formula; symmetry; method; result
V2F7; Pbcn; DFT (r2SCAN); conventional cell volume (Z = 4) 454.3 Å³
RuZn2Al6; P-62m; hybrid DFT (HSE06); "cell volume V 138.9 Å³; number of formula units Z 1; volume per atom 15.43 Å³"
RaNbO3; P6_3/mmc; DFT (r2SCAN); "unit cell volume 302.2 Å³; number of atoms in the cell 20; volume per atom 15.11 Å³"
Pb2SnMgSe4; Pm; vdW-DF; "unit cell volume 281.4 Å³; number of formula units Z 1"
4H hexagonal silver; -; MACE-MPA-0 (machine-learned potential); cell volume V (4 atoms) 72.10 Å³
BiAlO3; Pcca; hybrid DFT (HSE06); "volume of the unit cell 267.4 Å³; number of formula units Z 4"
Ti2N2Se; P-3m1; PET-OMat-S (machine-learned potential); "unit cell volume (Z = 1) 65.41 Å³; volume per atom 13.08 Å³"
CsTaTe3; P6_3/mmc; r2SCAN+rVV10; "cell volume V 356.0 Å³; number of atoms in the cell 10; volume per atom 35.60 Å³"
ZrAlGa2; P4/mmm; BEEF-vdW; "volume of the conventional unit cell 69.82 Å³; number of formula units Z 1"
NaBSe2; Amm2; DFT (PBE); volume of the conventional unit cell (Z = 2) 208.0 Å³
disodium cyanamide (Na2CN2); C2/m; PET-MAD-S 1.6 (machine-learned potential); "unit-cell volume (10 atoms) 128.3 Å³; volume per atom 12.83 Å³"
Mo2Pd2GeSi; Pmc2_1; hybrid DFT (HSE06); "unit cell volume 173.6 Å³; number of formula units Z 2"
CSi11; R3; DFT (LDA); cell volume (hexagonal axes, 36 atoms) 635.1 Å³
PdPt3Hg2Te6; P-3m1; DFT (r2SCAN); cell volume (12 atoms) 303.9 Å³
KNaMg2Bi2; P4mm; PET-MAD-S 1.6 (machine-learned potential); "cell volume 188.0 Å³; number of formula units Z 1"
BePdF6; R-3; DFT (r2SCAN); volume of the conventional unit cell (hexagonal axes, 24 atoms) 240.2 Å³
PtZnC4N4; P4_2/mcm; DFT (r2SCAN); conventional cell volume (20 atoms) 385.6 Å³
MgLi2SiSSe3; Cm; DFT (PBEsol); "unit cell volume 354.7 Å³; number of formula units Z 2"
wurtzite indium phosphide; P6_3mc; DFT (r2SCAN); "unit cell volume 103.0 Å³; number of formula units Z 2"
Mg(ClO4)2·2H2O; C2/m; r2SCAN+rVV10; "cell volume 362.8 Å³; number of atoms in the cell 34"
Y3Pd3Ag2; P6_3/mcm; DFT (r2SCAN); unit cell volume (Z = 2) 344.2 Å³
Ge2SbPTe5; P3m1; DFT (LDA); volume of the unit cell (Z = 1) 235.8 Å³
Ga4Al3PAs6; R3m; hybrid DFT (HSE06); "cell volume (hexagonal axes) 945.4 Å³; number of formula units Z 3"
LiZnBO3; C2/c; hybrid DFT (HSE06); unit cell volume (48 atoms) 485.3 Å³
Li3PH2; Pmc2_1; r2SCAN+rVV10; volume of the conventional unit cell (12 atoms) 128.3 Å³
LiCaC2N; Cm; DFT (PBEsol); cell volume (20 atoms) 245.0 Å³
Mo3GaC; Pm-3m; DFT (r2SCAN); "unit cell volume 70.15 Å³; number of formula units Z 1; volume per atom 14.03 Å³"
Ca4Se3SO12; Pm; DFT (PBE); conventional cell volume (20 atoms) 297.3 Å³
RbCdClBr2; P21/m; DFT (r2SCAN); unit cell volume (10 atoms) 326.0 Å³
Mg2HgZnTe4; P-4m2; WC; "cell volume 259.1 Å³; number of atoms in the cell 8; volume per atom 32.39 Å³"
BaAl2ZrO6; P4/mmm; DFT (PBEsol); "cell volume V (Z = 1) 104.6 Å³; volume per atom 10.46 Å³"
SrNd2Os3Si9; Fmm2; DFT (r2SCAN); "conventional cell volume 1085 Å³; number of formula units Z 4"